Computed values

EAM (force field) gives hexagonal Ti2AuNiAl2 (P-6m2, no. 187) a lowest optical phonon at the zone centre (negative if imaginary) of -34.95 cm⁻¹.

r2SCAN meta-GGA predicts that PdAu15 (P-6m2) has an elastic constant (C11) of 197 GPa, an elastic constant (C12) of 152 GPa, an elastic constant (C13) of 125 GPa, an elastic constant (C33) of 193 GPa and an elastic constant (C44) of 18.4 GPa.

r2SCAN, with a core hole predicts that ZnSc5N6 (R3m) (element: Sc) has a mean Sc 2p3/2 binding energy with a core hole of 397.84 eV and a range of the Sc 2p3/2 binding energies over the sites of 0.72 eV.

r2SCAN meta-GGA gives Y3ScGa2Se6 (Cm) (-0.8% biaxial strain in the (100) plane) a volume of 24.0 Å³/atom.

r2SCAN shifted to the HSE06 gap gives trigonal Ag3Fe(CN)6 (silver ferricyanide) (P-31m, no. 162) a refractive index at long wavelengths of 1.82, an electronic permittivity of 3.32, a refractive index at 589 nm of 1.90, a birefringence at long wavelengths of 0.150, a birefringence at 589 nm of 0.186 and an onset of direct absorption at 1 per μm of 2.48 eV.

r2SCAN + SOC gives conduction electrons in monoclinic LiSrB3S6 (Cc, no. 9) a highest power factor over relaxation time (300 K) of 7.3 ×10¹⁰ W/(m K² s), a highest power factor over relaxation time (600 K) of 6.5 ×10¹⁰ W/(m K² s) and a highest power factor over relaxation time (900 K) of 6.2 ×10¹⁰ W/(m K² s).

Experimentally, GeTe (R3m) has a formation enthalpy of -7.8 kcal/mol (298 K). r2SCAN+rVV10 gives rhombohedral GeTe (germanium monotelluride) (R-3m, no. 166) an energy of formation of -0.07 eV/atom.

r2SCAN meta-GGA predicts that hexagonal YAuS2 (P63/mmc, no. 194) has a net moment of 0.00 μB/atom.